{"formula": "hexagonal Be₃N₂", "case": "carriers: electrons", "xc": "PBEsol, with HSE06's band energies", "percentage of n-type resistivity due to acoustic-phonon scattering, rounded to the nearest 5% [%]": 5, "n-type density-of-states effective mass from HSE06 bands [m_0]": 0.74}
{"formula": "C₁₂H₁₇ClN₄O", "sg": "P-1", "xc": "r²SCAN+rVV10", "C11 [GPa]": 17.8, "C12 [GPa]": 9.4, "C13 [GPa]": 8.7, "C22 [GPa]": 31.6, "C23 [GPa]": 10.5, "C33 [GPa]": 17.0}
{"formula": "DyNiSb", "sg": "F-43m", "case": "electrons", "xc": "r²SCAN+SOC", "remark": "The undoped crystal's own electrons and holes change the coefficient by 10 μV/K or more up to 10¹⁹ per cm³ at 600 K and up to 10²⁰ at 900 K, and the second set's often at heavier doping and lower temperature too. Those values, of which some even have their sign reversed, hang on the gap, and on giving electrons and holes the same relaxation time. In the DFT code and without spin-orbit coupling, HSE06 gives these bands a gap of 0.45 eV", "thermoelectric power at 600 K and a carrier density of 1e+18 cm⁻³ [μV K⁻¹]": -29, "thermoelectric power at 600 K and a carrier density of 1e+19 cm⁻³ [μV K⁻¹]": -394, "thermoelectric power at 600 K and a carrier density of 1e+20 cm⁻³ [μV K⁻¹]": -292, "thermoelectric power at 600 K and a carrier density of 1e+21 cm⁻³ [μV K⁻¹]": -111}
{"formula": "Bi₂CoSbO₈", "sg": "Cmmm", "xc": "r²SCAN+U", "bulk elastic modulus [GPa]": 163}